{"compound": "Ho3ScO6", "space_group": "R-3", "method": "r²SCAN", "electron effective mass mn* (density of states) [m0]": 0.54, "300 K effective density of conduction-band states NC [cm^-3]": 9.9e+18, "energy difference between the first and second conduction bands [eV]": 0.30, "effective mass (holes) [m0]": 5.6, "m*_DOS,h [m0]": 11, "effective density of states at the valence band edge at room temperature [cm^-3]": 9.3e+20}
{"compound": "NiCo(PO4)2", "space_group": "P21/m", "method": "r2SCAN+U", "electron effective mass mn* (density of states) [m0]": 4.3, "300 K effective density of conduction-band states NC [cm^-3]": 2.2e+20, "spacing of the two lowest conduction bands in the spin channel of the CBM [eV]": 0.00, "effective mass (holes) [m0]": 12, "m*_DOS,h [m0]": 12, "effective density of states at the valence band edge at room temperature [cm^-3]": 1e+21}
{"compound": "Ba2FeS3", "space_group": "Pnma", "method": "r2SCAN+rVV10", "electron effective mass mn* (density of states) [m0]": 15, "300 K effective density of conduction-band states NC [cm^-3]": 1.5e+21, "spacing of the two lowest conduction bands in the spin channel of the CBM [eV]": 0.00, "effective mass (holes) [m0]": 9.9, "m*_DOS,h [m0]": 6.5, "effective density of states at the valence band edge at room temperature [cm^-3]": 4.1e+20}
{"compound": "triclinic CuGaIBr3", "space_group": "P1, no. 1", "method": "r2SCAN+rVV10", "electron effective mass mn* (density of states) [m0]": 0.46, "300 K effective density of conduction-band states NC [cm^-3]": 7.7e+18, "energy difference between the first and second conduction bands [eV]": 1.77, "effective mass (holes) [m0]": 3.8, "m*_DOS,h [m0]": 4.8, "effective density of states at the valence band edge at room temperature [cm^-3]": 2.7e+20}
{"compound": "monoclinic Cs6AuH5", "space_group": "C2/m, no. 12", "method": "r2SCAN+rVV10", "electron effective mass mn* (density of states) [m0]": 1.2, "300 K effective density of conduction-band states NC [cm^-3]": 3.1e+19, "energy difference between the first and second conduction bands [eV]": 0.60, "effective mass (holes) [m0]": 0.79, "m*_DOS,h [m0]": 1.6, "effective density of states at the valence band edge at room temperature [cm^-3]": 5.3e+19}
{"compound": "trigonal TiP2O6F2", "space_group": "P-3, no. 147", "method": "r2SCAN+rVV10", "electron effective mass mn* (density of states) [m0]": 8.7, "300 K effective density of conduction-band states NC [cm^-3]": 6.4e+20, "energy difference between the first and second conduction bands [eV]": 0.05, "effective mass (holes) [m0]": 6.2, "m*_DOS,h [m0]": 20, "effective density of states at the valence band edge at room temperature [cm^-3]": 2.3e+21}
{"compound": "Ba3CeHf2O9", "space_group": "P-3m1", "method": "r²SCAN", "electron effective mass mn* (density of states) [m0]": 39, "300 K effective density of conduction-band states NC [cm^-3]": 6.2e+21, "energy difference between the first and second conduction bands [eV]": 0.27, "effective mass (holes) [m0]": 2.1, "m*_DOS,h [m0]": 4.4, "effective density of states at the valence band edge at room temperature [cm^-3]": 2.3e+20}
{"compound": "rhombohedral Na6CoBr8", "space_group": "R-3m, no. 166", "method": "r2SCAN+U+rVV10", "electron effective mass mn* (density of states) [m0]": 18, "300 K effective density of conduction-band states NC [cm^-3]": 1.9e+21, "spacing of the two lowest conduction bands in the spin channel of the CBM [eV]": 0.41, "effective mass (holes) [m0]": 3.0, "m*_DOS,h [m0]": 3.5, "effective density of states at the valence band edge at room temperature [cm^-3]": 1.6e+20}